Calculated properties

compound & symmetry & system & method & remark & result \\
\hline
In7GaP8 & F-43m & Ga vacancy, in the growth that favours it most & r2SCAN+rVV10 with HSE06 band edges & further charges may be stable & defect formation energy of the +1 charge state for E$_F$ at the valence band edge 1.59 eV; defect formation energy of the 0 charge state for E$_F$ at the valence band edge 2.83 eV; defect formation energy of the -1 charge state for E$_F$ at the valence band edge 3.96 eV; defect formation energy of the -2 charge state for E$_F$ at the valence band edge 4.98 eV; defect formation energy of the -3 charge state for E$_F$ at the valence band edge 5.67 eV \\
Ba6Te3SeS2 & C2/m & Se vacancy, in the growth that favours it most & r2SCAN+rVV10 with HSE06 band edges & further charges may be stable & defect formation energy of the +2 charge state for E$_F$ at the valence band edge -2.96 eV; defect formation energy of the +1 charge state for E$_F$ at the valence band edge -1.91 eV; defect formation energy of the 0 charge state for E$_F$ at the valence band edge 0.34 eV \\